[DFT-r2SCAN] Pd3InO6 (space group Cmmm): unit cell volume = 232.2 Å³, number of atoms in the cell = 20, volume per atom = 11.61 Å³
[DFT-r2SCAN] ordered Ga0.5Al0.5N (space group P3m1, trigonal): unit cell volume = 43.68 Å³, number of atoms in the cell = 4, volume per atom = 10.92 Å³
[DFT-r2SCAN] CsNaRhH5 (space group Ama2): unit cell volume = 575.7 Å³, number of formula units Z = 4
[rev-vdW-DF2] Sb3AtI9Br5Cl18 (space group P1, triclinic): unit cell volume (Z = 1) = 1213 Å³, volume per atom = 33.69 Å³
[DFT-r2SCAN] Ta3Ru2Pt (space group Pmma, orthorhombic): unit cell volume = 192.0 Å³, number of atoms in the cell = 12, volume per atom = 16.00 Å³
[DFT-r2SCAN] Mg2Zn4Se5Te (space group Cm, monoclinic): unit cell volume = 596.5 Å³, number of atoms in the cell = 24
[MACE-MPA-0 (machine-learned potential)] Zn2ScGa3O8 (space group R-3m, rhombohedral): unit cell volume (hexagonal axes, 42 atoms) = 470.9 Å³
[PET-OMat-S (machine-learned potential)] CaPtGe (space group P-62m, hexagonal): unit cell volume = 180.4 Å³, number of atoms in the cell = 9
[r²SCAN+U] CoGa2O5 (space group P-1, triclinic): unit cell volume = 689.3 Å³, number of atoms in the cell = 64
[PET-OMat-S+D3(BJ) (machine-learned potential)] Au2AsPSe8 (space group P1, triclinic): unit cell volume = 324.3 Å³, number of formula units Z = 1
[PET-OMat-S (machine-learned potential)] CdZn4S2Se3 (space group R3m): unit cell volume (hexagonal axes) = 702.2 Å³, number of formula units Z = 3, volume per atom = 23.41 Å³
[DFT-r2SCAN] Ti4Hg2ON (space group P-3m1, trigonal): unit cell volume = 113.5 Å³, number of formula units Z = 1
[r²SCAN+rVV10] Ba2Ag5SbSe5S (space group Cm, monoclinic): unit cell volume = 700.1 Å³, number of formula units Z = 2
[DFT-PBEsol] ordered AlP0.625Sb0.375 (space group Pm, monoclinic): unit cell volume = 373.4 Å³, number of atoms in the cell = 16
[PET-OMat-S (machine-learned potential)] ordered PbZr0.5Ti0.5O3 (space group I4/m, tetragonal): unit cell volume = 269.1 Å³, number of atoms in the cell = 20
[PBE+D3(BJ)] VWN2Se2 (space group P4/mmm, tetragonal): unit cell volume (6 atoms) = 84.25 Å³
[DFT-HSE06] Mg2GaBiO6 (space group R3, rhombohedral): unit cell volume (hexagonal axes, Z = 3) = 325.8 Å³
[PET-MAD-S 1.6 (machine-learned potential)] K2HOBr (space group P2_1/m, monoclinic): unit cell volume (10 atoms) = 230.1 Å³, volume per atom = 23.01 Å³
[BEEF-vdW] V3Al (space group Pm-3n, cubic) (remark: doubtful): unit cell volume = 111.1 Å³, number of atoms in the cell = 8
[revTPSS] fct FePt: unit cell volume = 26.94 Å³, number of formula units Z = 1
[DFT-r2SCAN] RbHf4N5 (space group P6_3mc, hexagonal): unit cell volume = 265.4 Å³, number of atoms in the cell = 20
[DFT-PBEsol] Sc3RuGa2Al2Zn (space group Amm2, orthorhombic): unit cell volume (18 atoms) = 308.6 Å³
[optPBE-vdW] NiGe2 (space group Fm-3m, cubic): unit cell volume = 194.0 Å³, number of formula units Z = 4, volume per atom = 16.17 Å³
[DFT-HSE06] ordered V2CSn0.5Ge0.5 (space group P-6m2, hexagonal): unit cell volume (8 atoms) = 98.36 Å³
[PET-MAD-S 1.6 (machine-learned potential)] Ta2MoN3 (space group P-6m2, hexagonal): unit cell volume (Z = 1) = 63.30 Å³
[PET-OMat-S (machine-learned potential)] RuGe (space group Pm-3m, cubic): unit cell volume = 27.97 Å³, number of atoms in the cell = 2, volume per atom = 13.98 Å³
[rev-vdW-DF2] GeSnSeTe (space group P-6m2, hexagonal): unit cell volume = 271.9 Å³, number of formula units Z = 2, volume per atom = 33.99 Å³
[MS0] HfZrVN2 (space group R3m, rhombohedral): unit cell volume (hexagonal axes, 15 atoms) = 188.1 Å³
[DFT-PBEsol] Fe8Sn (space group I4/mmm, tetragonal): unit cell volume (Z = 2) = 216.6 Å³
[DFT-r2SCAN] HfTiRu6C (space group F-43m): unit cell volume (36 atoms) = 492.0 Å³
[PET-OMAD-S (machine-learned potential)] Ta2MoCN2 (space group Amm2, orthorhombic): unit cell volume = 134.5 Å³, number of formula units Z = 2
[DFT-PBEsol] Mg2Ga (space group C2/m, monoclinic): unit cell volume (12 atoms) = 241.3 Å³